Computed values

HLE17 predicts that SrPbSe₂ (space group R-3m) has an average electron effective mass of 0.30 m_0. r2SCAN predicts that CaPtF₆ (space group P-31c) has a mean Ca on-site force constant of 136 N/m, a mean Pt on-site force constant of 870 N/m and a mean F on-site force constant of 156 N/m. r2SCAN + spin-orbit coupling gives ScInTe3 (space group Cmc21) (remark: The undoped crystal's own electrons and holes change the coefficient by 10 μV/K or more up to 10¹⁸ per cm³ at 600 K and up to 10¹⁹ at 900 K, and the second set's often at heavier doping and lower temperature too. Those values hang on the gap, and on giving electrons and holes the same relaxation time. r2SCAN usually makes a gap too narrow. HSE06 gives these bands a gap of 0.86 eV) a c-axis Seebeck coefficient αc (undoped, T = 300 K) of -586 μV K⁻¹, a c-axis Seebeck coefficient αc (undoped, T = 600 K) of -323 μV K⁻¹ and a c-axis Seebeck coefficient αc (undoped, T = 900 K) of -205 μV K⁻¹. r2SCAN gives Al₃PSb₂ (space group I-4m2) ((110)-plane biaxial strain: +1%) (remark: without LO-TO splitting) a highest-frequency Γ mode without LO–TO splitting of 386 cm-1. r2SCAN predicts that a neutral arsenic-site vacancy in Ba₂Cr₃As₂O₂ (space group I4/mmm) (μ_As at the As-rich limit) has an E_f (unrelaxed) of 3.02 eV and a change in net magnetisation of 0.0 μB. r2SCAN+rVV10 gives Y₄InTe₂ (space group Cmcm) a real part ε1 of the complex permittivity for 633 nm light of 0.75 and an absorptive part ε2 of the complex permittivity for 633 nm light of 11. r2SCAN+rVV10 gives Rb₃SiTe₃ (space group C2/m) an electron m* at 3° relative to the c axis of 0.46 m_0, a me* along b of 0.66 m_0 and an electron effective mass m* along a direction tilted 3° from the reciprocal axis a* of 0.82 m_0. r2SCAN predicts that Ag₆ZnGa₂ (space group C2/m) has a magnitude of the Ga quadrupole coupling constant of 6.96 MHz and a highest nuclear quadrupole resonance frequency of gallium of 3.50 MHz.